Simulation summary

With PBEsol+DMFT, we obtain for cubic ErZrCo$_2$ (space group Fm$\bar{3}$m) (+1.5% biaxial strain in the (110) plane) a largest paramagnetic-state d-shell local moment at long times of 0.401 μ_B, a maximum equal-time d-shell moment of 1.474 μ_B and a ratio of the quasiparticle effective mass to the band mass of 1.669. Calculations on Hf$_5$Ga$_3$ on 6H-SiC (000$\bar{1}$) with r²SCAN yield an interfacial energy γ of 1.39 J/m². With r²SCAN, we obtain for SrRhSn (space group P4/nmm) an E$_{form}$ of -0.68 eV per atom. With r²SCAN, we obtain for tetragonal ZnO (space group P4$_2$/mnm) a per-atom electron population of the occupied Zn(3d) states of 9.9, an occupied Zn 3d band centre relative to the VBM of -4.69 eV, a per-atom electron population of the occupied O(2p) states of 5.4 and an occupied O 2p band centre relative to the VBM of -3.16 eV. With r²SCAN with HSE06 band edges, we obtain for the Si self-interstitial in thortveitite-type Sc$_2$Si$_2$O$_7$ (in the growth that favours it most) (remark: further charges may be stable) a formation energy (E$_F$ = E$_g$/2) of 3.27 eV. With r²SCAN with hybrid band edges, we obtain for amorphous Si$_x$Hf$_{1-x}$O$_2$ (x = 0.8) in contact with Ge$_7$Sn (remark: a learned potential made the glass; this method failed its lab check) a conduction band offset (Si$_{0.8}$Hf$_{0.2}$O$_2$ relative to Ge$_7$Sn) of 4.623 eV and a valence band offset (barrier for holes) of 4.314 eV. With r²SCAN+U+rVV10, we obtain for tetragonal CsMn$_4$Cl$_9$ (space group I4$_1$/a) (at 300 K) an ω at 50% κ$_{ph}$ accumulation of 27 cm-1 and an ω at 90% κ$_{ph}$ accumulation of 73 cm-1. Calculations on orthorhombic ZnScCrO$_4$ (space group Imma) with r²SCAN + spin-orbit coupling yield a μ$_{orb}$ of Cr (spins ∥ b) of -0.025 μ_B and an orbital moment per Cr atom (M ∥ c) of -0.025 μ_B. Calculations on La3Y4In4 (space group Immm) with r²SCAN yield a magnetic moment of 0.22 μB per atom. Calculations on monoclinic YAgW$_2$O$_8$ (space group P2/c) with r²SCAN yield a √⟨u_a²⟩ of Ag at 298 K of 0.099 Å, a root-mean-square displacement of silver atoms along b at 298 K of 0.128 Å, an Ag c-axis RMS displacement at 298 K of 0.109 Å, a √⟨u_a²⟩ of Y at 298 K of 0.103 Å, a root-mean-square displacement of yttrium atoms along b at 298 K of 0.096 Å and an Y c-axis RMS displacement at 298 K of 0.102 Å. With r²SCAN, we obtain for rhombohedral Mn$_3$Ni$_4$Sn (space group R$\bar{3}$m) an E$_{form}$ of -0.24 eV per atom. With HSE06, we obtain for monoclinic Sn$_4$Se$_3$SC$_4$N$_4$F$_4$ (space group Pm) (+1.5% biaxial strain in the (001) plane) a theoretical direct band gap of 3.592 eV. With r²SCAN, we obtain for tetragonal BaCa$_2$Cu (space group P4/mmm) a cohesive energy of 2.48 eV per atom and a calculated density of 3.27 g/cm³. With r²SCAN, we obtain for monoclinic La$_3$Pd$_7$As$_4$ (space group C2/m) a DOS at the Fermi level of 0.30 per eV per atom. Calculations on monoclinic Ba$_3$Al$_2$Ge$_2$ (space group C2/m) with r²SCAN yield an interband ε$_2$ at 3 eV of 14 and an interband ε$_2$ at 5 eV of 5.3. Calculations on monoclinic Li$_3$Cr$_2$PaSe$_6$ (space group C2/m) with r²SCAN yield an electronic density of states N(E$_F$) with SO coupling of 0.29 per eV per atom.